Calculated properties

[DFT-r2SCAN] TcMgLa2O6 (C2/m): separation of the two highest valence bands in the VBM spin channel = 0.16 eV
[DFT-r2SCAN] SrRuO3 (P21/m): separation of the two highest valence bands in the VBM spin channel = 0.15 eV